crystal  space group  system  method  remark  bulk modulus B0 [GPa]  measured
CaPd2GaSi  P4/nmm  -  DFT-r2SCAN  -  106  -
IrBi2 intermetallic  P21/c  -  r2SCAN+rVV10  -  108  -
CoNi2Hg  P4/mmm  -  DFT-PBEsol  -  174  -
holmium palladium arsenide HoPdAs  Pnma  -  DFT-r2SCAN  -  119  -
PbGa3Te4  C2/m  -  r2SCAN+rVV10  -  24  -
Mg6Cu7 intermetallic  R-3m  -  DFT-r2SCAN  -  84  -
Ba4N2F  R-3m  -  r2SCAN+rVV10  -  30  -
NbIr  P4/mmm  -  DFT-r2SCAN  -  276  bulk modulus 301 GPa (CuAu type)
CsKBrI  R3m  -  DFT-PBEsol  -  12  -
half-Heusler TiCoSb  -  -  vdW-DF3-opt2  -  149  -
Co  Im-3m  -  DFT-r2SCAN  -  209  Co (P63/mmc): bulk modulus 191 GPa (298 K)
beta-Rh2O3  -  -  DFT-r2SCAN  -  258  -
Cd3PCl3  Pm  -  DFT-PBEsol  -  18  -
niobium manganese beryllium silicide Nb6Mn6BeSi5  P-62m  -  DFT-r2SCAN  -  163  -
HfTaWMo intermetallic  Pm  -  PET-OMat-S (machine-learned potential)  -  189  -
c-Na3PSe4  -  -  r2SCAN+rVV10  -  25  -
nickel palladium germanide NiPd3Ge4  Pm  -  DFT-r2SCAN  -  140  -
Fe2Mn intermetallic  Immm  -  MACE-MPA-0 (machine-learned potential)  not the ground state  128  -
LaRuGe2Si  I4mm  -  DFT-r2SCAN  -  108  -
yttrium germanide YGe2  Cmmm  -  DFT-r2SCAN  -  76  -
6H-BaCrO3  P63/mmc  -  r2SCAN+U  -  149  -
rock-salt LiBr  -  -  HSEsol  -  29  bulk modulus 23.8 GPa (NaCl structure, 298 K, adiabatic)
strontium selenide SrSe2  C2/c  on the lattice of CaSe2  DFT-PBEsol  -  68  -
1T-MoS2  P-3m1  -  r2SCAN+rVV10  -  52  MoS2 (P63/mmc): bulk modulus 53.4 GPa